Computed values

KYPd2P2 (P6_3/mmc); a learned potential, harmonic, on a structure that the potential relaxed and DFT didn't; upper-to-lower edge frequency ratio of the lowest phonon band gap (machine-learning potential, 1 if no gap) 1.65; zero-point energy from a machine-learned potential 30.7 meV per atom; vibrational entropy at 298 K from a machine-learning potential 212.4 J/(mol K)